Computed values

formula  symmetry  case  theory  result
CsCmO3  Pm-3m  -  r2SCAN  position of the reflectivity dip 440 nm; dip reflectance 3 %
BaAl2Si3O4N4  Cmc21  (130) surface, ending in AlON2 over Si, from the bulk band edges  r2SCAN  valence band maximum below the vacuum level 6.01 eV